Calculated properties

Formula; Space group; expt.; Method; CV at 50 K [J/(mol K)]; CV at 100 K [J/(mol K)]; CV at 200 K [J/(mol K)]; CV at 298 K [J/(mol K)]; CV at 600 K [J/(mol K)]; CV at 1000 K [J/(mol K)]
CoMn5O12; C2/m, #12; -; r²SCAN+U+rVV10; 22; 74; 209; 304; 403; 432
Mg4B2S6O25; P-3, #147; -; r2SCAN; 78; 211; 414; 551; 766; 858
Al(SeO4)F; C2/c, #15; -; r2SCAN; 14.0; 44.1; 92.4; 120.4; 155.4; 167.3
AgPdF3; P21/m, #11; -; r2SCAN; 36.5; 66.5; 96.0; 109.0; 120.0; 123.0
CdZnS2; I-42d, #122; -; r2SCAN; 29.6; 56.0; 82.8; 91.2; 97.6; 98.8
In6Se3S2; R-3m, #166; -; r²SCAN+rVV10; 139; 220; 258; 267; 273; 274
Sr6YSc(BO3)6; R-3, #148; -; r2SCAN; 102; 262; 445; 544; 691; 752
SrCo2(PO4)2; P-1; -; r²SCAN+U; 46; 104; 177; 221; 285; 308
CsAgBr2; Cmcm; -; r²SCAN+rVV10; 68.0; 88.8; 96.8; 98.4; 99.6; 99.6
Sc6SbO12; R-3; -; r2SCAN; 38; 133; 289; 367; 443; 462
CaTaWO6; P42nm, #102; -; r²SCAN+U; 25.2; 69.3; 135.0; 170.1; 207.0; 217.8
CaN2; I4/mmm; -; r2SCAN; 7.5; 28.5; 51.9; 59.7; 68.1; 71.7
Sb8Se9S3; P-1; -; r²SCAN+rVV10; 218; 370; 458; 480; 494; 498
vanadium dioxide(A) (VO2); P4/ncc, #130; heat capacity 62.59 J/(mol K) (A (low-temperature), 298 K); r²SCAN+U; 4.5; 18.0; 41.4; 54.0; 68.1; 72.3
Y5Al3C4; P4/mbm; -; r2SCAN; 40; 118; 209; 248; 284; 294
CaAl2SiN4; Pmn21; -; r2SCAN; 6.4; 31.2; 86.4; 125.6; 174.4; 189.6